Computed values

Crystal	Space group	Case	Functional	Remark	Workfunction [eV]
ZrRhPdAl	I-4m2	(100) surface, 8.3 Å film	AM05	-	3.51
tetragonal FePd₂Cu	No. 123	(110) slab, 3.8 Å slab	optPBE-vdW	-	4.98
monoclinic CoV₂S₄	No. 12	(110) slab, S termination above V	r2SCAN	-	5.34
orthorhombic Mg₈PdAu₂	No. 71	(001) slab, 18.7 Å slab	v2-sregTM	-	3.90
LiCuGe	P4/nmm	(001) surface	r2SCAN	-	3.27
monoclinic VSnSSe₃	No. 6	isolated sheet, 1 ML	LDA	doubtful	5.62
tetragonal Sc₂Mg₂PdPt₂Zn	No. 115	(100) slab, ScMgPdPt termination above ScMgPtZn	r2SCAN	-	3.88
orthorhombic BiSc₅Se₄	No. 71	(001) slab	r2SCAN	-	3.96